Calculated properties

Sc$_4$SnC$_2$S (P$\bar{6}$m2, hexagonal) / DFT (r2SCAN) / Sc 3d orbital occupancy per atom 1.7 / normalized first moment of the occupied Sc 3d projected density of states about E$_F$ -2.67 eV / Sn 5s orbital occupancy per atom 1.6 / normalized first moment of the occupied Sn 5s projected density of states about E$_F$ -7.03 eV / Sn 5p orbital occupancy per atom 2.9 / normalized first moment of the occupied Sn 5p projected density of states about E$_F$ -2.26 eV
Na$_2$CaP$_2$S$_6$·8H$_2$O (C2/c, monoclinic) / r2SCAN+rVV10 / H 1s orbital occupancy per atom 0.4 / H 1s-band center vs. VBM (occupied states) -7.64 eV / P 3p orbital occupancy per atom 2.1 / P 3p-band center vs. VBM (occupied states) -4.39 eV / O 2p orbital occupancy per atom 5.0 / O 2p-band center vs. VBM (occupied states) -4.95 eV
Cm$_3$CoAl$_3$Ge$_2$ (P$\bar{6}$2m, hexagonal) / DFT (r2SCAN) / per-atom curium 6d orbital population (occupied states) 2.4 / centre of gravity of the filled curium 6d states with respect to the Fermi energy -2.88 eV / per-atom curium 5f orbital population (occupied states) 7.1 / centre of gravity of the filled curium 5f states with respect to the Fermi energy -3.53 eV / Co 3d orbital occupancy per atom 7.9 / normalized first moment of the occupied Co 3d projected density of states about E$_F$ -1.68 eV
SrNb$_2$O$_4$ (Pbcm, orthorhombic) / DFT (r2SCAN) / Nb 4d orbital occupancy per atom 3.3 / Nb 4d-band center vs. VBM (occupied states) -3.78 eV / O 2p orbital occupancy per atom 5.0 / O 2p-band center vs. VBM (occupied states) -5.62 eV
NiRu$_3$Rh$_2$ (P$\bar{1}$, triclinic) / DFT (r2SCAN) / Ni 3d orbital occupancy per atom 8.7 / normalized first moment of the occupied Ni 3d projected density of states about E$_F$ -2.05 eV / Ru 4d orbital occupancy per atom 7.2 / normalized first moment of the occupied Ru 4d projected density of states about E$_F$ -3.28 eV / Rh 4d orbital occupancy per atom 8.1 / normalized first moment of the occupied Rh 4d projected density of states about E$_F$ -3.50 eV
RaMnF5 (P212121) / r2SCAN+U / Mn 3d orbital occupancy per atom 4.8 / Mn 3d-band center vs. VBM (occupied states) -3.77 eV / F 2p orbital occupancy per atom 5.7 / F 2p-band center vs. VBM (occupied states) -3.69 eV
Ti$_4$GaC$_2$Sb (P$\bar{6}$m2, hexagonal) / DFT (r2SCAN) / C 2p orbital occupancy per atom 3.4 / normalized first moment of the occupied C 2p projected density of states about E$_F$ -3.62 eV / Sb 5s orbital occupancy per atom 1.6 / normalized first moment of the occupied Sb 5s projected density of states about E$_F$ -10.37 eV / Sb 5p orbital occupancy per atom 3.5
Pd$_6$Zn$_2$As (P4$_2$/mnm, tetragonal) / DFT (r2SCAN) / Pd 4d orbital occupancy per atom 9.4 / normalized first moment of the occupied Pd 4d projected density of states about E$_F$ -2.94 eV / Zn 3d orbital occupancy per atom 10 / normalized first moment of the occupied Zn 3d projected density of states about E$_F$ -7.34 eV / As 4s orbital occupancy per atom 1.6 / normalized first moment of the occupied As 4s projected density of states about E$_F$ -12.14 eV
PdP$_4$ (P2$_1$/c, monoclinic) / DFT (r2SCAN) / Pd 4d orbital occupancy per atom 9.1 / normalized first moment of the occupied Pd 4d projected density of states about E$_F$ -4.26 eV / P 3p orbital occupancy per atom 3.4 / normalized first moment of the occupied P 3p projected density of states about E$_F$ -5.34 eV
TlMnInF$_6$ (P$\bar{3}$1c, trigonal) / r2SCAN+U / In 5s orbital occupancy per atom 0.4 / In 5s-band center vs. VBM (occupied states) -6.51 eV / In 5p orbital occupancy per atom 0.5 / In 5p-band center vs. VBM (occupied states) -4.93 eV / F 2p orbital occupancy per atom 5.6 / F 2p-band center vs. VBM (occupied states) -4.05 eV
Rb$_3$Cr(O$_2$)$_4$ (I$\bar{4}$2m, tetragonal) / DFT (r2SCAN) / Rb 4p orbital occupancy per atom 6.0 / Rb 4p-band center vs. VBM (occupied states) -9.97 eV / Cr 3d orbital occupancy per atom 3.9 / Cr 3d-band center vs. VBM (occupied states) -3.14 eV / O 2p orbital occupancy per atom 4.4 / O 2p-band center vs. VBM (occupied states) -3.80 eV
Zr$_2$RhGa$_2$ (C2/m, monoclinic) / DFT (r2SCAN) / Ga 4p orbital occupancy per atom 2.4 / normalized first moment of the occupied Ga 4p projected density of states about E$_F$ -2.60 eV
K$_2$CdSb(SH)S$_3$ (P$\bar{1}$, triclinic) / r2SCAN+rVV10 / Sb 5p orbital occupancy per atom 2.6 / H 1s orbital occupancy per atom 0.5 / H 1s-band center vs. VBM (occupied states) -4.62 eV / S 3p orbital occupancy per atom 4.9 / S 3p-band center vs. VBM (occupied states) -1.70 eV
tungsten(IV) chloride (P$\bar{1}$, triclinic) / r2SCAN+U+rVV10 / W 5d orbital occupancy per atom 4.2 / Cl 3p orbital occupancy per atom 5.3 / Cl 3p-band center vs. VBM (occupied states) -3.14 eV
SrRh$_6$Si$_4$ (P$\bar{6}$m2, hexagonal) / DFT (r2SCAN) / Rh 4d orbital occupancy per atom 8.4 / normalized first moment of the occupied Rh 4d projected density of states about E$_F$ -2.85 eV / Si 3p orbital occupancy per atom 2.7 / normalized first moment of the occupied Si 3p projected density of states about E$_F$ -4.18 eV
LaRu2Sn2B (P4/mmm) / DFT (r2SCAN) / Sn 5s orbital occupancy per atom 1.2 / normalized first moment of the occupied Sn 5s projected density of states about E$_F$ -8.40 eV / Sn 5p orbital occupancy per atom 2.5 / normalized first moment of the occupied Sn 5p projected density of states about E$_F$ -3.51 eV / B 2p orbital occupancy per atom 2.2 / normalized first moment of the occupied B 2p projected density of states about E$_F$ -4.12 eV
Sc$_2$IrCu (P4/mmm, tetragonal) / DFT (r2SCAN) / Sc 3d orbital occupancy per atom 1.9 / normalized first moment of the occupied Sc 3d projected density of states about E$_F$ -2.48 eV / Ir 5d orbital occupancy per atom 8.1 / normalized first moment of the occupied Ir 5d projected density of states about E$_F$ -3.00 eV / Cu 3d orbital occupancy per atom 9.7 / normalized first moment of the occupied Cu 3d projected density of states about E$_F$ -3.40 eV
Sc$_2$Fe (I4/mmm, tetragonal) / DFT (r2SCAN) / Sc 3d orbital occupancy per atom 1.9 / normalized first moment of the occupied Sc 3d projected density of states about E$_F$ -1.53 eV / Fe 3d orbital occupancy per atom 7.0 / normalized first moment of the occupied Fe 3d projected density of states about E$_F$ -1.43 eV
AgPd$_3$F$_9$ (C2/c, monoclinic) / DFT (r2SCAN) / Ag 4d orbital occupancy per atom 9.8 / normalized first moment of the occupied Ag 4d projected density of states about E$_F$ -1.57 eV / Pd 4d orbital occupancy per atom 8.1 / normalized first moment of the occupied Pd 4d projected density of states about E$_F$ -2.93 eV / F 2p orbital occupancy per atom 5.6 / normalized first moment of the occupied F 2p projected density of states about E$_F$ -4.48 eV
Y3GeC (Cmcm) / DFT (r2SCAN) / Y 4d orbital occupancy per atom 1.9 / Ge 4s orbital occupancy per atom 1.4 / normalized first moment of the occupied Ge 4s projected density of states about E$_F$ -8.31 eV / Ge 4p orbital occupancy per atom 3.2 / normalized first moment of the occupied Ge 4p projected density of states about E$_F$ -2.06 eV / C 2p orbital occupancy per atom 3.4
ordered V$_2$Sn$_{0.5}$Ge$_{0.5}$N (P$\bar{6}$m2, hexagonal) / DFT (r2SCAN) / V 3d orbital occupancy per atom 3.8 / normalized first moment of the occupied V 3d projected density of states about E$_F$ -2.49 eV / Sn 5s orbital occupancy per atom 1.4 / normalized first moment of the occupied Sn 5s projected density of states about E$_F$ -8.08 eV / Sn 5p orbital occupancy per atom 2.8 / normalized first moment of the occupied Sn 5p projected density of states about E$_F$ -4.12 eV
NiNbSrAs2 (I-4m2) / DFT (r2SCAN) / As 4p orbital occupancy per atom 4.0 / normalized first moment of the occupied As 4p projected density of states about E$_F$ -3.87 eV
ordered La$_4$Ge$_{2.5}$Si$_{0.5}$ (I$\bar{4}$, tetragonal) / DFT (r2SCAN) / La 5d orbital occupancy per atom 2.0 / normalized first moment of the occupied La 5d projected density of states about E$_F$ -1.87 eV / La 4f orbital occupancy per atom 0.1 / normalized first moment of the occupied La 4f projected density of states about E$_F$ -1.14 eV / Ge 4s orbital occupancy per atom 1.4 / normalized first moment of the occupied Ge 4s projected density of states about E$_F$ -7.63 eV
Y2BiH3 (C2/m) / DFT (r2SCAN) / Y 4d orbital occupancy per atom 2.0 / Y 4d-band center vs. VBM (occupied states) -3.60 eV / Bi 6s orbital occupancy per atom 1.6 / Bi 6s-band center vs. VBM (occupied states) -11.03 eV / Bi 6p orbital occupancy per atom 3.8 / Bi 6p-band center vs. VBM (occupied states) -2.40 eV